Computed values

formula; space group; method; remark; result
ordered SrSn0.5Si0.5O3; P21, #4; r2SCAN meta-GGA; -; "unit cell volume 307.6 Å³; number of atoms in the cell 20; volume per atom 15.38 Å³"
PbGe2Si5; I-42m; AM05; -; unit cell volume (Z = 2) 366.3 Å³
Fe2Ti3O8; C2/m; r2SCAN meta-GGA; -; unit cell volume (26 atoms) 280.0 Å³
layered double perovskite BaLaCo2O6; -; r2SCAN meta-GGA; -; unit cell volume (Z = 1) 115.6 Å³
BaLuMn4O7; Cc, #9; PBE+U; -; "unit cell volume 754.0 Å³; number of atoms in the cell 52"
NH4FeS2; C2/c; r2SCAN meta-GGA; -; unit cell volume (Z = 4) 422.4 Å³
HgGe5Si2SbAs; C2; r2SCAN meta-GGA; -; "unit cell volume 1069 Å³; number of formula units Z 4; volume per atom 26.72 Å³"
4H-copper; P63/mmc, #194; DFT (PBEsol); -; "unit cell volume 45.43 Å³; number of atoms in the cell 4; volume per atom 11.36 Å³"
CaZn3SeTe3; R3m, #160; DFT-LDA; -; unit cell volume (hexagonal axes, 24 atoms) 692.7 Å³
BeCd3S2Se2; R3m, #160; HSE06 hybrid DFT; -; "unit cell volume (hexagonal axes) 579.9 Å³; number of atoms in the cell 24"
AuAs; Cmcm, #63; DFT-LDA; doubtful: it relaxed to a cell whose proportions differ from the given one's by over 8%; "unit cell volume 161.6 Å³; number of atoms in the cell 8; volume per atom 20.20 Å³"
Pd7Cu; Fm-3m; r2SCAN meta-GGA; -; "unit cell volume 466.6 Å³; number of atoms in the cell 32; volume per atom 14.58 Å³"
WFe2Al; Fm-3m, #225; DFT (PBEsol); not the ground state; "unit cell volume 194.1 Å³; number of formula units Z 4"
Cs2AgCuTeS; P2/m, #10; HSE06+D3; -; "unit cell volume 332.3 Å³; number of atoms in the cell 12"
MoRh; Cmmm, #65; TM; -; "unit cell volume 117.3 Å³; number of atoms in the cell 8; volume per atom 14.66 Å³"
GaAl4Sb5; Imm2, #44; SevenNet-l3i5 (machine-learned potential); -; "unit cell volume 603.2 Å³; number of formula units Z 2"
Ta5Mo; Cmmm; r²SCAN+SOC; -; unit cell volume (Z = 2) 210.6 Å³
MgCN2; I-42d; optB86b-vdW; -; "unit cell volume 439.5 Å³; number of atoms in the cell 32"
Au6Sb3Te2Se; Cm, #8; DFT (PBEsol); -; "unit cell volume (Z = 2) 543.4 Å³; volume per atom 22.64 Å³"
CdSnCl4; C2/m, #12; DFT-LDA; -; "unit cell volume 302.4 Å³; number of atoms in the cell 12"
B1 scandium nitride; -; DFT-LDA; -; "unit cell volume 87.00 Å³; number of formula units Z 4; volume per atom 10.87 Å³"
InP (indium phosphide); P-6m2, #187; GFN1-xTB (tight binding); -; "unit cell volume 41.44 Å³; number of formula units Z 1; volume per atom 20.72 Å³"
HfS2 (hafnium disulfide); Pnma, #62; DFT (PBEsol); -; "unit cell volume 205.9 Å³; number of atoms in the cell 12"
Cs3Co4O8; P1, #1; r²SCAN+U; -; "unit cell volume 279.0 Å³; number of atoms in the cell 15"